crystal, symmetry, system, functional, remark, result, observed
Lu₂Mn₁₂P₇, "P6̄, No. 174", -, DFT (r2SCAN), -, average QTAIM atomic volume of Lu 13.6 Å³; average QTAIM atomic volume of Mn 11.3 Å³; average QTAIM atomic volume of P 18.0 Å³, -
ScTiN₂, "R3̄m, No. 166", -, G₀W₀@r2SCAN, -, inelastic lifetime τ of 2 eV electrons in the G0W0 approximation 2.5 fs; G₀W₀ IMFP for 2 eV electrons 0.6 nm; G₀W₀ IMFP for 5 eV electrons 0.5 nm; G0W0 quasiparticle lifetime of holes 2 eV below the Fermi level 7.2 fs; G0W0 hole inelastic mean free path at 2 eV 4.0 nm, -
orthorhombic SrH₂(011)/hexagonal Ba₄Ta₂O₉(101̄0) interface, -, -, r2SCAN+rVV10 with HSE06 band edges, -, valence band offset Ev(SrH₂) − Ev(Ba₄Ta₂O₉) 0.88 eV; conduction band offset Ec(SrH₂) − Ec(Ba₄Ta₂O₉) -0.51 eV, -
SnSbSeSF, C2/m, -, HSE06+D3, -, V/N 22.3 Å³/atom, -
Mn₃(PO₄)₂, "P1̄, No. 2", -, r2SCAN+U, -, average QTAIM atomic volume of Mn 11.4 Å³; average QTAIM atomic volume of P 2.7 Å³; average QTAIM atomic volume of O 14.7 Å³, -
ordered Mg₀.₄Cd₀.₂Zn₀.₄S, "Cmc2₁, No. 36", "temperature: 300, grain: 20", DFT (r2SCAN), -, lattice contribution to the c-axis thermal conductivity at room temperature from Boltzmann transport theory at the r2SCAN level 9.23 W/mK, -
Sn₂Te₅, "C2/m, No. 12", valence-band holes, r2SCAN + SOC, "The undoped crystal's own electrons and holes change the coefficient by 10 μV/K or more up to 10¹⁸ per cm³ at 300 K, up to 10¹⁹ at 600 K and up to 10¹⁹ at 900 K, and the second set's often at heavier doping and lower temperature too. Those values hang on the gap, and on giving electrons and holes the same relaxation time. r2SCAN usually makes a gap too narrow. HSE06 gives these bands a gap of 0.32 eV", max. power factor/τ (T = 300 K) 8.5 ×10¹⁰ W/(m K² s); max. power factor/τ (T = 600 K) 22 ×10¹⁰ W/(m K² s); max. power factor/τ (T = 900 K) 37 ×10¹⁰ W/(m K² s), -
MgScGaS₄, "Pnma, No. 62", "Mg 2p core electrons, reference: magnesium, in space group 194", DFT (r2SCAN), -, binding energy with respect to the top of the valence band 49.71 eV; BE shift 0.21 eV; initial-state component of the XPS chemical shift -1.24 eV; BE shift due to core-hole screening 1.45 eV, -
AgMnSe2, R3m, -, DFT (r2SCAN), -, theoretical energy gap Eg in the insulating spin channel 1.32 eV, -
Ni(111) on Al2O3(100) (β-gallia structure), -, -, r2SCAN+rVV10 with HSE06 band edges, -, Schottky barrier Φn 2.67 eV, "Ni on Al2O3: Schottky barrier for electrons = 3.5 eV (approximate, MOCVD film on GaN, reverse bias -1 V, thermal I-V activation energy)"
As₂SeS₂, "P2₁/c, No. 14", -, r2SCAN+rVV10, -, mean onsite force constant of the arsenic atoms 163 N/m; mean onsite force constant of the selenium atoms 113 N/m; mean onsite force constant of the sulfur atoms 126 N/m, -
CsBC, "P6̄m2, No. 187", -, DFT (PBEsol), -, wavenumber of the lowest-lying optical phonon at the Brillouin zone centre (negative if imaginary) 122.8 cm⁻¹, -
Cu₂ZnI₄, "P4̄2m, No. 111", -, PET-OMat-S+D3(BJ) (machine-learned potential), -, bulk modulus B0 30 GPa, -
TiTaGe, "P31m, No. 157", "neutral point defect Va_Ti, 27-atom cell", r2SCAN+SOC, -, density of states within about 0.4 eV of the Fermi energy 0.443 states/eV per atom, -
SrIr₂O₅, "Pmma, No. 51", -, DFT (r2SCAN), the magnetic order is undecided, net magnetization 0.00 μ_B/atom, -
MnCu6Ge2, C2/m, -, DFT (r2SCAN), -, ΔHf 0.06 eV/atom, -
Ir(111) in contact with orthorhombic perovskite-structured LaScO₃(100), -, -, r2SCAN+rVV10, this method failed a lab check: a work of adhesion's change between two substrates, work of separation (WoS) 1.65 J/m^2; work of adhesion (capped at twice the metal surface energy) 1.65 J/m^2; Young contact angle θY 116 °, -
"crystalline MoAlN₂/a-Al₂O₃, with 7 O/nm² at the interface", -, -, DFT (r2SCAN), a learned potential made the glass; this method failed its lab check, effective work function 5.444 eV, -
Nb₃Te₂, "I4/mmm, No. 139", -, DFT (r2SCAN), -, "(1/ρ)(dρ/dT) at room temperature 0.36 % per K; resistivity ρ at T = 77 K 5.9 μΩ cm; ρ_wire (8 nm, 300 K, best of three axes) 35 μΩ cm; current-weighted MFP at room temperature 5.5 nm; Drude relaxation time at room temperature 8.1 fs; κe (Wiedemann–Franz, 300 K) 20 W/mK", -
BiCrIrO₆, "P4₂nm, No. 102", -, hybrid DFT (HSE06), -, maximum absolute local magnetic moment on Cr (atomic-sphere integration) 2.42 μ_B; maximum absolute local magnetic moment on Ir (atomic-sphere integration) 0.48 μ_B, -
PtPSe4, C2/m, -, r2SCAN+rVV10, -, occupation n_5d per Pt atom 8.4; band center ε_5d − EF of occupied Pt states -4.69 eV; occupation n_3p per P atom 2.9; occupation n_4p per Se atom 4.2; band center ε_4p − EF of occupied Se states -3.78 eV, -
Sc₄Au₂TlCd, "P4/mmm, No. 123", 1 + 1 superlattice, SevenNet-l3i5 (machine-learned potential), -, ΔHf -0.55 eV/atom, -
ZnAl₁₀O₁₆, "R3m, No. 160", "point defect Al_Zn, in the growth that favours it most", r2SCAN with HSE06 band edges, -, formation energy in the +1 charge state with the Fermi level at the valence band maximum -3.81 eV; formation energy in the 0 charge state with the Fermi level at the valence band maximum 2.52 eV; formation energy in the -1 charge state with the Fermi level at the valence band maximum 9.45 eV, -
BaLa2Co3O9, P-3, -, hybrid DFT (HSE06), -, theoretical spin-resolved band gap (one channel) 3.00 eV, -